Computed values

- tetragonal SnGe$_4$C [No. 119], (001)-plane biaxial strain: +0.75%: HSE06 calculated bandgap energy 0.00 eV
- 1T-NbS2 [P-3m1]: LDA electronic density of states near the Fermi level (within about 0.4 eV) 0.532 states/eV per atom
- (001) tetragonal VW$_2$ surface [No. 139], 13.9 Å thick film: PBEsol electronic density of states near the Fermi level (within about 0.2 eV) 1.083 states/eV per atom
- monoclinic Pd$_6$Cu$_2$In [No. 12]: r2SCAN interband contribution to ε$_2$ at 3 eV 9.3, interband contribution to ε$_2$ at 5 eV 5.5
- trigonal Li$_2$Nb$_2$SeS$_3$ [No. 156]: r2SCAN electron effective mass 0.63 m_0
- HoB2 [P6/mmm]: LDA formation energy per atom -0.67 eV/atom
- orthorhombic CaRhGa$_2$ [No. 63]: r2SCAN unscreened Drude plasma frequency ħω_p 5.11 eV, minimum unscreened ħω_p over polarizations 3.45 eV, lowest plasmon energy ħω_pl 13.81 eV, −Re(ε)/Im(ε) at a wavelength of 633 nm 0.74, fraction of incident sunlight absorbed by an opaque specimen 37 %, visible transmittance T$_{vis}$ at a film thickness of 10 nm 42 %
- tetragonal Pb$_3$S$_2$Se [No. 139], 2 GPa: r2SCAN min. optical phonon freq. at Γ (imag. as negative) 30.38 1/cm
- monoclinic Tl$_2$HfSe$_3$ [No. 11], Se vacancy defect, Wyckoff 2e, x = 0.13, y = 0.25, z = 0.69: r2SCAN+rVV10 with HSE06 band edges (remark: further charges may be stable) no-phonon line energy for electron trapping by the defect in charge state +2 0.57 eV, relaxation energy E$_{rel}$ (electron capture, initial charge +2) 0.39 eV, mean energy of the phonons coupled to electron capture by a center of charge +2 7 meV, lower-bound Huang-Rhys factor for capture of an electron by the defect with charge +2 54.7, classical ΔE$_b$ for nonradiative electron capture at charge +2 0.02 eV
- orthorhombic Mg$_2$TiGeN$_4$ [No. 31]: r2SCAN electron effective mass 1.40 m_0
- rhombohedral Sr$_7$CaPt$_2$O$_{12}$ [No. 155], at 600 kelvin: r2SCAN lattice thermal conductivity κ$_L$ in the a direction 2.0 W m-1 K-1, b-direction phonon thermal conductivity k$_{ph}$ 2.0 W m-1 K-1, LTC along the c-axis 2.5 W m-1 K-1
- ZrTa2C [Cmmm], (100) surface, ending in ZrTa2C over ZrTa2C: r2SCAN workfunction 4.44 eV
- hexagonal BaSn$_3$O$_4$ [No. 190], interstitial Sc atom: r2SCAN, against HSE06's band edges donor ionization energy 0.52 eV, acceptor level above the VBM 2.14 eV, depth of the defect's deepest level from the nearer band edge 0.96 eV
- Sc2InSe [R3m]: PET-OMAD-S (machine-learned potential) (remark: without LO-TO splitting) highest Γ-point phonon frequency 274 1/cm
- rhombohedral CaMnIn$_4$Se$_8$ [No. 160], Si substitutional on In (6-fold site), 1-in-8 replacement: PBEsol a-axis length 8.029 Å, unit-cell edge length c 19.50 Å, average of the 6 shortest interatomic distances from the doping site 2.564 Å, relative change in volume per atom -1.863 %
- rhombohedral RhPt$_2$Ge$_4$ [No. 166]: r2SCAN Re ε$_r$ at 633 nm wavelength -3.5, ε$_2$ at 633 nm 12
- TlMnInF6 [P-31c]: r2SCAN+U in-plane (ab) hole effective mass 5.1 m_0, hole effective mass along the c axis 6.3 m_0
- rhombohedral Sc$_4$PtCu$_2$Ga [No. 166]: r2SCAN density of states at the Fermi level with spin-orbit coupling 0.68 per eV per atom
- Cd$_2$HgTe$_3$, (010) thin film, approximately 14 Å thick, {110} in cubic notation: LDA conduction band minimum below the vacuum level 4.49 eV
- NaPu3Br8 [R-3m]: r2SCAN+rVV10 net magnetic moment of the monolayer 17 μB per formula unit, layer thickness between outermost atomic planes 3.31 Å, lattice strain on going from bulk to free-standing monolayer -1.1 %, interlayer spacing in the crystal 6.09 Å, minimum interatomic separation between neighbouring layers 3.87 Å
- tetragonal ScFe$_2$Pt$_9$ [No. 123]: r2SCAN net spin moment 0.00 μB per atom
- triclinic HgTcBr$_4$ [No. 2]: r2SCAN+rVV10 Tc–Tc nearest-neighbor distance 2.13 Å, distance between the nearest technetium and bromine atoms 2.49 Å, distance between the nearest mercury and bromine atoms 2.68 Å
- tetragonal Zr$_2$NiOsBi$_2$ [No. 122]: r2SCAN E_above_hull 31 meV atom⁻¹, E$_{coh}$ per atom 5.21 eV/atom, D$_{calc}$ 11 g/cm3, ΔE$_f$ with SOC -0.371 eV/atom
- monoclinic Ca$_3$Si$_2$O$_6$(OH)$_2$·2H$_2$O [No. 9]: r2SCAN E_above_hull 0.0 meV atom⁻¹, E$_{coh}$ per atom 5.11 eV/atom, D$_{calc}$ 2.67 g/cm3; vs measured: density = 2.62 g/cm³ (afwillite)
- tetragonal Sc$_3$Zn$_2$Ga [No. 123]: r2SCAN distance between the nearest scandium and zinc atoms 2.87 Å, distance between the nearest scandium and gallium atoms 2.90 Å
- orthorhombic ScZr$_2$Ru [No. 71]: r2SCAN second-order elastic constant C$_{11}$ 215 GPa, second-order elastic constant C$_{12}$ 51.2 GPa, second-order elastic constant C$_{13}$ 83.0 GPa, second-order elastic constant C$_{22}$ 182 GPa, second-order elastic constant C$_{23}$ 59.1 GPa, second-order elastic constant C$_{33}$ 194 GPa
- I-42d CuGaTe2(110) on I-42d CuAlTe2(110), fit 3: HSE06 (remark: this method missed its lab check) valence band offset E$_v$(CuGaTe$_2$) − E$_v$(CuAlTe$_2$) 0.26 eV, conduction band offset E$_c$(CuGaTe$_2$) − E$_c$(CuAlTe$_2$) -0.65 eV
- orthorhombic KCe$_2$CuS$_4$ [No. 63]: r2SCAN E_above_hull 0.0 meV atom⁻¹, E$_{coh}$ per atom 4.97 eV/atom, D$_{calc}$ 4.20 g/cm3
- trigonal LaCr(AsO$_4$)$_2$ [No. 164]: r2SCAN+U shifted to the HSE06 gap long-wavelength limit of the optical refractive index n$_∞$ 1.82, optical permittivity ε$_{opt}$ 3.32, 589 nm refractive index 1.85, birefringence in the long-wavelength limit 0.032, birefringence Δn at 589 nm 0.032, Abbe's number 41
- tetragonal Co$_2$Ni$_4$In$_2$BC [No. 139]: SevenNet-l3i5 (machine-learned potential) bulk modulus 148 GPa
- HfCu4ZnAl2 [R-3m]: r2SCAN hyperbolic bandwidth 0.00 eV, ⟨ε$_2$^inter⟩ (800–2500 nm) 32
- tetragonal KFe$_2$As$_2$ [No. 139]: r2SCAN atomic volume 21.6 Å³ per atom